DFT results

OsEuB4 [Cmmm] / time-dependent LDA / energy of the dominant peak in the electron energy-loss spectrum from time-dependent DFT: 31.8 eV
Mo3HfN4 [P-3m1] / time-dependent LDA / energy of the dominant peak in the electron energy-loss spectrum from time-dependent DFT: 26.9 eV
WNbB2 [Amm2] / time-dependent LDA / energy of the dominant peak in the electron energy-loss spectrum from time-dependent DFT: 25.0 eV
NbRhSi [Pnma] / time-dependent LDA / energy of the dominant peak in the electron energy-loss spectrum from time-dependent DFT: 22.4 eV
AlTcCr2Si5 [I4mm] / time-dependent LDA / energy of the dominant peak in the electron energy-loss spectrum from time-dependent DFT: 21.5 eV
Be4MoC3 [P6_3/mmc] / time-dependent LDA / energy of the dominant peak in the electron energy-loss spectrum from time-dependent DFT: 25.0 eV
Ir3ScB [Pm-3m] / time-dependent r2SCAN / energy of the dominant peak in the electron energy-loss spectrum from time-dependent DFT: 27.0 eV
AlCs3Cl6 [Fm-3m] / time-dependent LDA / energy of the dominant peak in the electron energy-loss spectrum from time-dependent DFT: 21.8 eV